Calculated properties

intermetallic CoNi2Cu2 (C2, monoclinic) by SOGGA (remark: another spin order may be lower) → total spin moment 2.54 μB/formula unit
intermetallic Ni3Cu4 (C2/m, monoclinic) by r2SCAN+rVV10 (remark: another spin order may be lower) → total spin moment 1.27 μB/formula unit